Computed values

According to r²SCAN+rVV10, Na$_{4}$OI$_{2}$ [I4/mmm] has a volume of the unit cell (14 atoms) of 335.2 Å³ and a volume per atom of 23.94 Å³.
According to DFT-PBE, Au$_{2}$Ni$_{3}$Dy [P6/mmm] has a volume of the unit cell of 291.2 Å³ and a number of atoms in the cell of 18.